DFT results

Compound	Symmetry	Case	Theory	Remark	Result
AgCu<sub>3</sub>	P4/mmm, no. 123	neutral vacancy on the copper sublattice (V<sub>Cu</sub>) (next to 12 Cu), 32-atom cell	DFT-HSE06	-	N(E) within ~0.4 eV of E<sub>F</sub> 0.234 states/eV per atom
Ge(SeO<sub>3</sub>)<sub>2</sub>	P2<sub>1</sub>/c, no. 14	n-type carriers	r2SCAN + SOC	-	Seebeck coefficient at 300 K and a carrier concentration of 1e+18 cm⁻³ -501 μV K⁻¹; Seebeck coefficient at 300 K and a carrier concentration of 1e+19 cm⁻³ -305 μV K⁻¹; Seebeck coefficient at 300 K and a carrier concentration of 1e+20 cm⁻³ -129 μV K⁻¹; Seebeck coefficient at 300 K and a carrier concentration of 1e+21 cm⁻³ -36 μV K⁻¹
Au<sub>3</sub>Zn	I4/mmm, no. 139	-	DFT-r2SCAN	-	shear modulus 29.0 GPa; Young's modulus 81.7 GPa; Poisson's ratio 0.41; density 16.4 g/cc; bulk modulus of elasticity 146 GPa; universal anisotropy index A^U 0.84
SrP<sub>15</sub>	P-1, no. 2	-	r2SCAN+rVV10	-	distance between nearest phosphorus atoms 2.17 angstrom; closest Sr–P contact distance 3.10 angstrom
Hg<sub>7</sub>Cd<sub>24</sub>PtTe<sub>32</sub>	Cmm2, no. 35	-	r2SCAN+rVV10	-	formation enthalpy -0.40 eV per atom
Ti<sub>3</sub>Ru<sub>3</sub>AsP<sub>2</sub>	P-62c, no. 190	-	r2SCAN+rVV10	-	net spin moment 0.00 μB per atom
RhPtCu3	C2/m	-	DFT-r2SCAN	-	occupation n_4d per Rh atom 8.4; occupied Rh 4d band center relative to the Fermi level -2.69 eV; occupation n_5d per Pt atom 9.0; occupied Pt 5d band center relative to the Fermi level -3.69 eV; occupation n_3d per Cu atom 9.8; occupied Cu 3d band center relative to the Fermi level -2.65 eV
NiPS<sub>3</sub> (nickel phosphorus trisulfide)	C2/m, no. 12	at 600 K	r2SCAN+rVV10	-	median group speed of heat-carrying modes in the direction of best heat conduction 3.3 km/s; median relaxation time of heat-carrying phonons along the highest-κ direction 7.0 ps
CoRhSb<sub>2</sub>	Pmma, no. 51	-	DFT-r2SCAN	The state that began with all its spins parallel has lost its moments, and lies 22 meV per spin above this order in r2SCAN, which is far less than parallel spins do in the model. So its spins don't follow the model, and none of these values can be relied on	antiferromagnetic-to-paramagnetic transition temperature 307 K; magnetic transition temperature (MFA) 372 K; Curie–Weiss temperature -147 K; magnon bandwidth W 278 meV
MgCu<sub>8</sub>Sn<sub>3</sub>	P3m1, no. 156	-	DFT-r2SCAN	-	formation enthalpy 0.02 eV per atom
CaSc3O2N2	R-3m	-	DFT-r2SCAN	-	transparency bandwidth above the lowest plasmon energy 1.43 eV; width of the energy window where the principal components of Re ε differ in sign 0.51 eV; CIELAB chroma 49; lightness index L* 55; CIELAB a* 26; CIELAB b* 42
SrReF<sub>6</sub>	R-3m, no. 166	-	DFT-HSE06	doubtful: two programs disagree under PBEsol	average electron effective mass 4.55 m_0
La<sub>6</sub>C<sub>2</sub>SnSb	Fm-3m, no. 225	-	DFT-HSE06	-	lowest zone-center optical phonon frequency (negative if imaginary) 35.47 cm⁻¹
Nb2Co2Ir	P4/mbm	193Ir Mössbauer spectrum	DFT-r2SCAN	-	Ir IS vs. Ir metal 0.57 mm/s
Ti<sub>2</sub>Mo<sub>2</sub>Cu	I4/mmm, no. 139	-	PET-OMat-S (machine-learned potential)	without LO-TO splitting	maximum zone-center phonon frequency (no LO-TO splitting) 268 cm⁻¹
low-temperature germanium disulfide	Fdd2, no. 43	at 300 K	r2SCAN+rVV10	-	frequency at 50% cumulative lattice thermal conductivity for 100 nm grains 45 cm⁻¹; frequency at 90% cumulative lattice thermal conductivity for 100 nm grains 202 cm⁻¹